Computed values

CaAgAlF6 [P-31c]; r2SCAN meta-GGA; ⟨V_Bader⟩(Ag) 19.4 Å³; ⟨V_Bader⟩(Ca) 12.3 Å³; ⟨V_Bader⟩(Al) 3.0 Å³; ⟨V_Bader⟩(F) 14.2 Å³
orthorhombic SbTi4 [Imma]; r2SCAN meta-GGA; ⟨V_Bader⟩(Ti) 14.7 Å³; ⟨V_Bader⟩(Sb) 28.7 Å³
orthorhombic Dy3Zn11 [Immm]; r2SCAN meta-GGA; ⟨V_Bader⟩(Dy) 17.2 Å³; ⟨V_Bader⟩(Zn) 17.3 Å³
rhombohedral NiS3Se4Y8 [R-3m]; r2SCAN meta-GGA; ⟨V_Bader⟩(Y) 15.9 Å³; ⟨V_Bader⟩(Ni) 29.4 Å³; ⟨V_Bader⟩(Se) 31.7 Å³; ⟨V_Bader⟩(S) 27.7 Å³
orthorhombic AlMg2 [Cmcm]; r2SCAN meta-GGA; ⟨V_Bader⟩(Mg) 10.7 Å³; ⟨V_Bader⟩(Al) 32.7 Å³
monoclinic Cu2SY8 [C2/m]; r2SCAN meta-GGA; ⟨V_Bader⟩(Y) 25.9 Å³; ⟨V_Bader⟩(Cu) 34.0 Å³; ⟨V_Bader⟩(S) 27.1 Å³
HfNi2B2 [I4/mmm]; r2SCAN meta-GGA; ⟨V_Bader⟩(Hf) 11.4 Å³; ⟨V_Bader⟩(Ni) 10.5 Å³; ⟨V_Bader⟩(B) 9.0 Å³
hexagonal F3RbZn [P63/mmc]; r2SCAN meta-GGA; ⟨V_Bader⟩(Rb) 22.7 Å³; ⟨V_Bader⟩(Zn) 8.5 Å³; ⟨V_Bader⟩(F) 13.6 Å³